DFT results

We ran DFT-r2SCAN on Ba₄Pt (Pm-3m, No. 221) and found that its real permittivity ε′ at 633 nm is -6.4 and its imaginary dielectric function ε2(633 nm) is 12.

When Mn₂MoAl (Fm-3m, No. 225) is calculated with DFT-r2SCAN, the real permittivity ε′ at 633 nm is 8.9 and the imaginary dielectric function ε2(633 nm) is 18.

We ran DFT-HSE06 on the Zr 3d5/2 core level of Pb2ZrTiO6 (I4mm) and found that its BE relative to the VBM is 178.29 eV.

We ran PET-MAD-S 1.6+D3(BJ) (machine-learned potential) on Ba₄SbTe₂Cl (I4/mmm, No. 139) and found that its average volume per atom is 41.6 Å3/atom.

We ran DFT-r2SCAN on Ba3HfO5 (I-42m) and found that its average volume per atom is 18.6 Å3/atom.

When Ba₃AgSb₂O₉ (P-3m1, No. 164) is calculated with DFT-r2SCAN (remark: metallic, and in good metals electrons carry most of the heat), the B/G ratio is 2.59, the speed of sound (longitudinal) is 5.34 km/s, the transverse acoustic velocity is 2.70 km/s, the Debye-averaged speed of sound is 3.02 km/s, the Debye temperature θD is 370 K and the minimum lattice thermal conductivity is 1.0 W m⁻¹ K⁻¹.

We ran HSE06 with spin–orbit coupling on HgGa₄As₄S (R3m, No. 160) and found that its undoped Seebeck coefficient at 600 K in the density-of-states scattering model is -849 μV/K and its undoped Seebeck coefficient at 900 K in the density-of-states scattering model is -566 μV/K.

We ran DFT-r2SCAN on Pd₈ZnAs₂ (Cm, No. 8) and found that its As quadrupolar coupling constant CQ (absolute value) is 32.3 MHz and its highest-frequency As NQR line is 17.8 MHz.

We ran DFT-r2SCAN on MnPd₉In₂ (P4/mmm, No. 123) and found that its average Bader charge of Mn is 0.97 e, its average Bader charge of Pd is -0.30 e and its average Bader charge of In is 0.85 e.

When Li6CaSn2Bi (Immm) is calculated with DFT-r2SCAN, the transparency bandwidth above the lowest plasmon energy is 0.24 eV, the photon-energy span of the hyperbolic band is 0.00 eV, the CIELAB chroma is 34, the L* colour parameter is 45, the CIE a* is 13 and the CIELAB b* is -32.

We ran HSE06 with spin–orbit coupling on p-type transport in KBe₂B₃O₇ (C2/c, No. 15) and found that its maximum S²σ/τ at 300 K is 13 ×10¹⁰ W/(m K² s), its maximum S²σ/τ at 600 K is 20 ×10¹⁰ W/(m K² s) and its maximum S²σ/τ at 900 K is 22 ×10¹⁰ W/(m K² s).

We ran DFT-r2SCAN on La₆Ga₅Al (Immm, No. 71) and found that its unscreened free-electron (Drude) plasma energy is 3.42 eV, its lowest bare plasma energy over all polarisations is 3.27 eV, its energy of the lowest-lying plasmon is 12.44 eV, its plasmonic quality factor −ε1/ε2 at 633 nm is 0.12, its solar absorptance of an opaque sample is 37 % and its VLT (10 nm film) is 17 %.

When BaCu4TiO(PO4)4 (P4212) is calculated with DFT-HSE06, the clamped-ion dielectric permittivity ε(∞) is 3.15, the index of refraction (n) is 1.77, the double refraction is 0.007, the reflectivity below the band gap is 0.078 and the electronic polarisability is 32.8 Å³ per formula unit.

We ran DFT-r2SCAN on Au3TaSSe3 (R3m) (on the lattice of Ag3TaSSe3) and found that its computed minimum direct band gap is 1.190 eV.

When Ni₂CuZn₄ (I4/mmm, No. 139) is calculated with DFT-r2SCAN, the ρλ along the worst axis is 16.8 ×10⁻¹⁶ Ω m².

We ran DFT-r2SCAN on WPd₄Pt₄ (I4/mmm, No. 139) and found that its real permittivity ε′ at 633 nm is -13 and its imaginary dielectric function ε2(633 nm) is 40.